Computed values

compound & space group & case & functional & result \\
\hline
Al$_2$Br$_7$K(001) & P2$_1$/c, #14 & terminated by Br (out of KBr$_3$) over AlBr, Br, KBr$_2$ (out of KBr$_3$) and Br, from the bulk band edges & HSE06 & surface ionization potential 8.11 eV \\
V2O5 & P-1 & - & r2SCAN & elastic stiffness constant C$_{11}$ 81.9 GPa; elastic stiffness constant C$_{12}$ 37.5 GPa; elastic stiffness constant C$_{13}$ 22.9 GPa; elastic stiffness constant C$_{22}$ 102 GPa; elastic stiffness constant C$_{23}$ 53.7 GPa; elastic stiffness constant C$_{33}$ 144 GPa \\
BaPdP2O7 & Pnma & - & r2SCAN & bulk-to-shear modulus ratio 1.50; speed of longitudinal sound waves 3.83 km/s; S-wave velocity V$_S$ 2.27 km/s; Debye sound velocity v$_D$ 2.52 km/s; T$_D$ 306 K; minimum lattice thermal conductivity 0.78 W/(m K) \\
Au3Ag4In2 & C2/m & - & PBEsol & DOS near E$_F$ (about ±0.2 eV) 0.302 states/eV per atom; polycrystalline shear modulus in the Voigt-Reuss-Hill approximation 26.85 GPa; isotropic Young's modulus in the Voigt–Reuss–Hill (VRH) scheme 75.02 GPa; VRH Poisson's ratio 0.397; polycrystalline longitudinal sound velocity 3.469 km/s; aggregate shear-wave velocity V$_S$ 1.433 km/s \\